Computed values

crystal & space group & method & result \\
\hline
Rb3Y3PuO8 & R-3m & r²SCAN & cell volume (hexagonal axes) 827.1 Å³; number of atoms in the cell 45 \\
TiSn3S4Se4 & Pm & rev-vdW-DF2 & cell volume 289.1 Å³; number of formula units Z 1 \\
Y4BiTe3 & I4/mmm, No. 139 & r2SCAN+D4 & cell volume (Z = 2) 473.0 Å³; volume per atom 29.56 Å³ \\
Ba2CaWO6 & I4/m & MS-PBEl & cell volume 305.4 Å³; number of formula units Z 2; volume per atom 15.27 Å³ \\
Zr2FeGa3 & P63/mmc, No. 194 & r²SCAN & cell volume (12 atoms) 197.8 Å³ \\
CeNbO4Cl & C2/m, No. 12 & r²SCAN & cell volume (28 atoms) 503.2 Å³ \\
KAg2SbS4 & I-42m & r²SCAN & cell volume 406.1 Å³; number of atoms in the cell 16 \\
Ta2Ag3Pd & Pm, No. 6 & SevenNet-0 (machine-learned potential) & cell volume 103.6 Å³; number of formula units Z 1 \\
Li3WO3F3 & R3, No. 146 & r2SCANh & cell volume (hexagonal axes) 304.4 Å³; number of atoms in the cell 30 \\
SrPbBr4 & P4/mmm & r2SCAN+rVV10 & cell volume (Z = 1) 197.0 Å³ \\
Cd2GaC & P-31m, No. 162 & r²SCAN & cell volume (32 atoms) 596.2 Å³ \\
antiperovskite La3InN & Pm-3m & r²SCAN & cell volume 135.8 Å³; number of atoms in the cell 5 \\
Fe11Si5 & Pm-3m, No. 221 & r²SCAN & cell volume (16 atoms) 169.6 Å³; volume per atom 10.60 Å³ \\
Pt2Pd2Ag & C2/m & r²SCAN & cell volume (10 atoms) 154.5 Å³ \\
ThIr2 & Fd-3m & PBE & cell volume 458.2 Å³; number of formula units Z 8; volume per atom 19.09 Å³ \\
Cd4P2I3 & Pbca, No. 61 & r2SCANh & cell volume 2115 Å³; number of formula units Z 8 \\
TiCrC & P4/nmm, No. 129 & r2SCAN+rVV10 & cell volume 64.52 Å³; number of atoms in the cell 6 \\
1T-HfS2 & - & PBE+D3(BJ) & cell volume (Z = 1) 64.54 Å³ \\
Be3TaN3 & P-6m2, No. 187 & r²SCAN & cell volume (Z = 1) 55.72 Å³ \\
Pb3Sn2Se2Te3 & C2/m, No. 12 & PET-OMAD-S (machine-learned potential) & cell volume (20 atoms) 608.4 Å³; volume per atom 30.42 Å³ \\
AgAuO & Cmme, No. 67 & r2SCAN+D4 & cell volume 208.6 Å³; number of atoms in the cell 12 \\
LaOCl & P4/nmm, No. 129 & PBEsol & cell volume 113.3 Å³; number of atoms in the cell 6 \\
ordered Mg0.5Cd0.5Te & P-4m2, No. 115 & AM05 & cell volume (4 atoms) 137.3 Å³ \\
ordered Hg0.5Zn0.5S0.5Se0.5 & P2/m, No. 10 & SOGGA11 & cell volume 158.1 Å³; number of atoms in the cell 8; volume per atom 19.76 Å³ \\
GaAlBP3 & P3m1, No. 156 & rSCAN & cell volume (Z = 1) 105.5 Å³ \\
Hf2ZrSnO8 & P-42m, No. 111 & mBEEF & cell volume 134.4 Å³; number of formula units Z 1; volume per atom 11.20 Å³ \\
InScN2 & P-4m2, No. 115 & LAK & cell volume 62.11 Å³; number of formula units Z 1 \\
hexagonal WO3 & P6/mmm, No. 191 & PET-MAD-S 1.6 (machine-learned potential) & cell volume 178.9 Å³; number of atoms in the cell 12 \\
TiAlTa2C4 & P2/m, No. 10 & rev-vdW-DF2 & cell volume (8 atoms) 83.66 Å³ \\
ordered InAs0.5Sb0.5 & R3m, No. 160 & r²SCAN & cell volume (hexagonal axes) 763.9 Å³; number of atoms in the cell 24; volume per atom 31.83 Å³ \\
Ca5Zn4Ge & P4/mmm & r²SCAN & cell volume (Z = 1) 241.2 Å³; volume per atom 24.12 Å³ \\
WMnO4 & Cmmm & PBE & cell volume (12 atoms) 135.7 Å³ \\